First-principles data

monoclinic Rb₂WBr₆ [C2/m, #12], (001) facet, RbBr₃ termination above W, from the bulk band edges; r2SCAN+U+rVV10; valence band maximum below the vacuum level 6.03 eV
CdGa<sub>2</sub>SiAs<sub>4</sub> [I-42m], (102) facet; r2SCAN+rVV10; valence band maximum below the vacuum level 5.25 eV
Zr3TiO8 [I-42m], (101) surface, ending in O over Zr, from the bulk band edges; r²SCAN; valence band maximum below the vacuum level 6.64 eV
CdIn<sub>2</sub>GeAs<sub>4</sub> [I-42m], (101) facet, terminated by a half layer of Cd, with As beneath, from the bulk band edges; HSE06; valence band maximum below the vacuum level 4.98 eV